Simulation summary

| Compound | Symmetry | Method | Remark | Result |
|---|---|---|---|---|
| Re₅Si₃ (rhenium silicide) | I4/mcm, No. 140 | DFT-LDA | - | unit cell volume 423.7 Å³; number of formula units Z 4 |
| WMoSTe₃ | C2/m, No. 12 | DFT-LDA | - | volume of the conventional unit cell 534.6 Å³; number of formula units Z 4 |
| LaZn₅ intermetallic | P6/mmm, No. 191 | r2SCAN meta-GGA | - | conventional cell volume (Z = 1) 106.9 Å³ |
| InGaSeTe | P4mm, No. 99 | MACE-MPA-0 (machine-learned potential) | - | unit cell volume 98.40 Å³; number of formula units Z 1; volume per atom 24.60 Å³ |
| Cu₂ZrSb₂O₄Se₂ | I4/mmm, No. 139 | r2SCAN meta-GGA | - | unit cell volume 324.9 Å³; number of formula units Z 2 |
| VGaO3 | P63/mmc | SevenNet-0 (machine-learned potential) | - | conventional cell volume (10 atoms) 108.9 Å³ |
| PuO2(SO4) | P21/c | r2SCAN+U | - | unit cell volume 524.5 Å³; number of formula units Z 4 |
| MgZnSe₂ (magnesium zinc selenide) | I4̄2d, No. 122 | HSE06 hybrid DFT | - | unit cell volume 394.7 Å³; number of formula units Z 4 |
| Hf2Co3Si | P63/mmc | r2SCAN meta-GGA | - | volume of the unit cell (Z = 2) 160.2 Å³; volume per atom 13.35 Å³ |
| NiPd₃Te₆ (nickel palladium telluride) | R3m, No. 160 | MACE-MPA-0 (machine-learned potential) | - | unit cell volume (hexagonal axes) 728.2 Å³; number of atoms in the cell 30 |
| Ti₅Si₂Sb₂ | Cmce, No. 64 | r2SCAN+rVV10 | - | cell volume V (36 atoms) 624.2 Å³; volume per atom 17.34 Å³ |
| PtGe₂ (platinum germanide) | Fm3̄m, No. 225 | r2SCAN meta-GGA | - | volume of the conventional unit cell (12 atoms) 217.8 Å³; volume per atom 18.15 Å³ |
| K₂GaCoO₄ (potassium gallium cobalt oxide) | Pm, No. 6 | r2SCAN meta-GGA | - | unit cell volume (8 atoms) 138.8 Å³ |
| CaFe2O4-type NaCrTiO₄ | - | r2SCAN+U | - | cell volume V 287.0 Å³; number of formula units Z 4; volume per atom 10.25 Å³ |
| Mg2FeZn2O5 | C2/m | PBE+U | - | cell volume 201.0 Å³; number of atoms in the cell 20 |
| Ni₃RhPt₂ intermetallic | P2/m, No. 10 | r2SCAN meta-GGA | - | unit cell volume 77.70 Å³; number of formula units Z 1 |
| TaGeSi | P4/mmm, No. 123 | LAK | - | volume of the unit cell 93.78 Å³; number of formula units Z 2 |
| Ni₂AgCuAl₆ intermetallic | P3m1, No. 156 | DFT (PBEsol) | - | unit cell volume (Z = 1) 147.2 Å³ |
| Si₃GeSn₂ | I4̄m2, No. 119 | DFT-LDA | - | volume of the unit cell (12 atoms) 297.3 Å³; volume per atom 24.78 Å³ |
| InSc₃N₃Sb | P3m1, No. 156 | rev-vdW-DF2 | - | unit cell volume (8 atoms) 151.3 Å³ |
| La4Bi3Te | Fmmm | DFT (PBEsol) | - | unit cell volume (32 atoms) 1107 Å³ |
| Cl | I-43m | PET-OMAD-S+D3(BJ) (machine-learned potential) | - | volume of the conventional unit cell 649.1 Å³; number of atoms in the cell 16; volume per atom 40.57 Å³ |
| CrO (chromium oxide) | P6̄2m, No. 189 | DFT-LDA | not the ground state; doubtful | conventional cell volume 55.54 Å³; number of formula units Z 3; volume per atom 9.256 Å³ |
| Sc₂Al₃Si₂ (scandium aluminum silicide) | C2/m, No. 12 | r2SCAN meta-GGA | - | unit cell volume (14 atoms) 236.8 Å³; volume per atom 16.92 Å³ |
| La₂AlSi (lanthanum aluminum silicide) | Pmc2₁, No. 26 | r2SCAN meta-GGA | - | unit cell volume (8 atoms) 222.1 Å³ |
| WIr₂Cu intermetallic | P4/mmm, No. 123 | PET-MAD-S 1.6 (machine-learned potential) | - | unit cell volume (4 atoms) 56.15 Å³ |
| fluorite MgF₂ | - | PET-OMat-S+D3(BJ) (machine-learned potential) | - | unit cell volume 122.0 Å³; number of formula units Z 4 |
| Cu2In3Ga3P4S4 | I222 | PET-OMAD-S (machine-learned potential) | - | unit cell volume (32 atoms) 672.4 Å³ |
| Mg₂PdCu₃ intermetallic | P6₃/mmc, No. 194 | r2SCAN meta-GGA | - | cell volume V (Z = 2) 176.4 Å³ |
| Cd4Pt4SiGe3 | Pm | PET-OMAD-S (machine-learned potential) | doubtful: it relaxed to a cell whose proportions differ from the given one's by over 8% | unit cell volume 206.4 Å³; number of atoms in the cell 12 |
| LiCa₂ReO₆ (lithium calcium rhenium oxide) | Fm3̄m, No. 225 | MACE-MPA-0 (machine-learned potential) | - | unit cell volume 465.9 Å³; number of atoms in the cell 40 |
| V2IrRh5 | Amm2 | HSE06 hybrid DFT | - | unit-cell volume 211.7 Å³; number of formula units Z 2; volume per atom 13.23 Å³ |